Computed values

Task: estimate the r²SCAN result for orthorhombic Mg2CuGa (space group Cmcm).
Answer: bare conduction-electron plasma energy E_p 5.79 eV, lowest bare plasma energy over all polarisations 3.43 eV, energy of the lowest plasmon mode 13.07 eV, LSPR quality factor −ε′/ε″ (λ = 633 nm) 0.52, solar-weighted absorptance of an optically thick sample 27 % and visible light transmittance of a 10 nm film 17 %

Q: What does r2SCAN+rVV10 give for monoclinic C8H8BrNOTe (space group C2/c)?
A: The average Bader volume per C atom is 10.0 Å³, the average Bader volume per H atom is 6.6 Å³, the average Bader volume per O atom is 14.4 Å³, the average Bader volume per N atom is 14.1 Å³, the average Bader volume per Te atom is 31.0 Å³ and the average Bader volume per Br atom is 38.6 Å³.